When tantalum arsenide (TaAs) (space group P-62m) is calculated with PBE, the cell volume is 121.7 Å³ and the number of atoms in the cell is 6. We ran PET-OMat-S (machine-learned potential) on CaB2C2 (space group I4/mcm) and found that its cell volume (20 atoms) is 214.0 Å³. When zirconium tin silicide (Zr2SnSi3) (space group Cmcm) is calculated with r2SCAN, the cell volume is 447.6 Å³, the number of formula units Z is 4 and the volume per atom is 18.65 Å³. When PSI3 (space group P21/m) is calculated with optB86b-vdW, the cell volume (Z = 2) is 391.7 Å³. When magnesium lanthanum bismuth oxide (Mg2LaBiO6) (space group R-3) is calculated with AM05, the cell volume (hexagonal axes, 30 atoms) is 429.3 Å³. When lanthanum aluminum nitride (LaAlN2) (space group P21/c) is calculated with r2SCAN, the cell volume is 235.8 Å³, the number of formula units Z is 4 and the volume per atom is 14.74 Å³. When Mn2Cu3Ni3 intermetallic (space group P4mm) is calculated with PET-OMat-S (machine-learned potential), the cell volume (8 atoms) is 94.79 Å³ and the volume per atom is 11.85 Å³. We ran PET-OMAD-S (machine-learned potential) on Ga4C2SSe (space group I-4) and found that its cell volume is 259.5 Å³ and its number of formula units Z is 2. When Ag16In8Al8OSe31 (space group P1) is calculated with HSEsol, the cell volume (64 atoms) is 1613 Å³. When K4Ti3O6F4 (space group Fmm2) is calculated with r²SCAN+rVV10, the cell volume is 903.7 Å³ and the number of atoms in the cell is 68. When Ta2CoIrSi2 (space group P-4m2) is calculated with HSE06, the cell volume (Z = 2) is 189.3 Å³ and the volume per atom is 15.77 Å³. We ran PBE+D3(BJ) on barium silver arsenide (BaAgAs) (space group P63/mmc) and found that its cell volume is 161.8 Å³, its number of formula units Z is 2 and its volume per atom is 26.97 Å³. We ran PBEsol on Sr2ZrTiO6 (space group Pmm2) (remark: doubtful) and found that its cell volume (10 atoms) is 130.9 Å³ and its volume per atom is 13.09 Å³. We ran HSE06 on lithium tantalum selenide (LiTaSe3) (space group R3c) and found that its cell volume (hexagonal axes) is 659.5 Å³ and its number of formula units Z is 6. We ran GAM on ZnGa2Se4 (space group Fd-3m) and found that its cell volume is 1343 Å³ and its number of formula units Z is 8. When Hf2Ti6N8Te (space group P-4m2) is calculated with r2SCAN, the cell volume (17 atoms) is 195.2 Å³.